{"compound": "monoclinic O9Rb4Re2", "space_group": "C2/c", "method": "r²SCAN0", "ε(0)": 6.8}
{"compound": "monoclinic Mg2N8Si5", "space_group": "Cc", "method": "r2SCAN meta-GGA", "ε(0)": 9.4}
{"compound": "orthorhombic CrO4Rb2", "space_group": "Pnma", "method": "r2SCAN meta-GGA", "ε(0)": 6.6}
{"compound": "tetragonal MnMoO6Sr2", "space_group": "I4/m", "method": "r²SCAN+U and HSE06", "ε(0)": 36.0}
{"compound": "K2VO2(PO4)", "space_group": "P21/c", "method": "r2SCAN meta-GGA", "ε(0)": 7.0}
{"compound": "trigonal CLa2N2O2", "space_group": "P-3m1", "method": "r2SCAN meta-GGA", "ε(0)": 13.1}
{"compound": "InNbTeO5(TeO3)", "space_group": "Pca21", "method": "r2SCAN meta-GGA", "ε(0)": 36.2}
{"compound": "hexagonal AgNd3S7Si", "space_group": "P6_3", "method": "r2SCAN meta-GGA", "ε(0)": 14.8}
{"compound": "Ca6SnO8", "space_group": "Fm-3m", "method": "DFT (PBEsol)", "ε(0)": 12.3}
{"compound": "tetragonal As2Mg2Sr", "space_group": "I4/mmm", "method": "DFT (PBEsol)", "remark": "doubtful", "ε(0)": 33.9}
{"compound": "orthorhombic As3Ba3In", "space_group": "Pnma", "method": "r²SCAN and r²SCAN+rVV10", "ε(0)": 17.8}
{"compound": "rhombohedral O8SSb6", "space_group": "R-3", "method": "r2SCAN meta-GGA", "ε(0)": 68.6}